Task: estimate the r2SCAN result for Mg6YZr (P4/mmm, No. 123).
Answer: average net Bader charge per Y atom 0.91 e, average net Bader charge per Mg atom 0.37 e and average net Bader charge per Zr atom -3.14 e

Q: What does r2SCAN give for CuLiO4Pd (Imma, No. 74)?
A: The nearest-neighbour bond length d(Li–O) is 1.97 Å, the nearest-neighbour bond length d(Cu–O) is 1.98 Å and the nearest-neighbour bond length d(Pd–O) is 2.00 Å.

Q: What does r2SCAN give for BaLaSn3 (Cmcm, No. 63)?
A: The EFG V_zz (Ba) is -4.11 ×10²¹ V/m², the EFG asymmetry parameter η at the Ba site is 0.34, the Ba quadrupolar coupling constant C_Q (absolute value) is 23.5 MHz, the highest-frequency Ba NQR line is 12.0 MHz, the EFG V_zz (La) is 2.63 ×10²¹ V/m² and the EFG asymmetry parameter η at the La site is 0.30.

Task: estimate the DD-r2SCANH result for AlBa2NdO5 (P21, No. 4) (remark: 4f levels left out).
Answer: computed band gap 6.61 eV

Q: What does r2SCAN+rVV10 give for AuBr2ClCs4 (P2/m, No. 10)?
A: The computed band gap is 3.64 eV.

Task: estimate the r2SCAN result for the (100) surface of B2AsP (I-42d).
Answer: surface energy 1.83 J m-2

Q: What does r2SCAN give for AuGa3Y (I-4m2, No. 119)?
A: The absorption cross section per unit volume of a small sphere in water from 400 to 700 nm is 11 μm²/μm³ and the absorption cross section per unit volume of a small sphere in water from 700 to 1350 nm is 4.1 μm²/μm³.

Q: What does r2SCAN+rVV10 give for tin(100) in contact with rutile-type titanium dioxide (110)?
A: The interfacial separation is 2.16 Å.

Task: estimate the r2SCAN result for Cs4CuK2O8Si2 (P42/mnm, No. 136).
Answer: local magnetic moment on Cu 0.61 Bohr magnetons

Task: estimate the optB88-vdW result for AlLu2Pt2 (Immm, No. 71).
Answer: electronic DOS in a window of about ±0.2 eV centered on the Fermi energy 0.643 states/eV per atom

Task: estimate the vdW-DF3-opt2 result for geikielite (magnesium metatitanate) (R-3, No. 148).
Answer: heat of formation -3.19 eV per atom
Experiment gives MgTiO3 (R-3) a formation enthalpy of -1572.6 kJ/mol (298.15 K, solution calorimetry).

Q: What does r2SCAN give for La8Rh2Ru (C2/m, No. 12)?
A: The EFG V_zz (Ru) is -5.95 ×10²¹ V/m², the EFG asymmetry parameter η at the Ru site is 0.59, the Ru quadrupolar coupling constant C_Q (absolute value) is 66.1 MHz, the highest-frequency Ru NQR line is 18.7 MHz, the EFG V_zz (Rh) is -8.25 ×10²¹ V/m² and the EFG asymmetry parameter η at the Rh site is 0.37.

Q: What does r2SCAN give for Ga2PtRh (P4/mmm, No. 123)?
A: The DOS(E_F) is 0.30 per eV per atom.

Q: What does r2SCAN + SOC give for electrons in the conduction band of Cr2H6In3O14Rb (R-3m, No. 166) (remark: The electrons are so heavy that they may hop rather than move in bands, which the calculation assumes)?
A: The 300 K Seebeck coefficient when doped to 1e+18 carriers per cubic centimeter is -773 uV/K, the 300 K Seebeck coefficient when doped to 1e+19 carriers per cubic centimeter is -575 uV/K, the 300 K Seebeck coefficient when doped to 1e+20 carriers per cubic centimeter is -376 uV/K and the 300 K Seebeck coefficient when doped to 1e+21 carriers per cubic centimeter is -177 uV/K.

Q: What does HSE06 + SOC give for lautite (AsCuS)?
A: The m_e* is 0.32 mₑ.

Q: What does PBEsol+DMFT give for Ir_Rh (q = 0) in IrRhY2 (P4/mmm, No. 123) (periodic cell with 32 atoms)?
A: The maximum dynamically screened moment of a d shell in the paramagnetic state is 0.091 Bohr magnetons and the largest instantaneous d-electron local moment is 1.183 Bohr magnetons.

Q: What does r2SCAN+U+rVV10 give for Br4CoCu (I-4, No. 82)?
A: The energy above the hull (EAH) is 77 meV per atom and the mass per unit volume is 4.32 g/cm³.

Q: What does r2SCAN+rVV10 give for C11H11ClN5O7Re (P-1, No. 2)?
A: The mean atoms-in-molecules (AIM) basin volume for Re is 13.5 Å³, the mean atoms-in-molecules (AIM) basin volume for C is 10.8 Å³, the mean atoms-in-molecules (AIM) basin volume for O is 18.1 Å³, the mean atoms-in-molecules (AIM) basin volume for N is 12.9 Å³, the mean atoms-in-molecules (AIM) basin volume for H is 5.4 Å³ and the mean atoms-in-molecules (AIM) basin volume for Cl is 5.4 Å³.

Task: estimate the PET-OMAD-S (machine-learned potential) result for In2N4ScY (Cm, No. 8).
Answer: lowest optical phonon frequency at Γ (imaginary shown as negative) 116.6 1/cm

Q: What does r2SCAN give for Ba2Zr7O16 (R-3)?
A: The Ba-projected ⟨ω_ph⟩ is 125 1/cm, the Zr-projected ⟨ω_ph⟩ is 221 1/cm and the O-projected ⟨ω_ph⟩ is 422 1/cm.

Task: estimate the PBEsol result for LaFe4Sb12 (Im-3).
Answer: bulk modulus B 100 GPa
Measurements on it find a bulk modulus of 89 GPa (skutterudite, 298 K, 99% dense).

Task: estimate the PBEsol result for Nb3Ta4V (P4/mmm, No. 123).
Answer: atomic volume 17.0 Å³ per atom

Task: estimate the r2SCAN result for BiCd2HfO6 (R3, No. 146).
Answer: heat of formation -1.91 eV per atom

Task: estimate the r2SCAN result for EuNaO12P4 (P21/c, No. 14).
Answer: spin splitting between the valence band edges 0.07 eV and E_CBM(opposite spin) − E_CBM 3.82 eV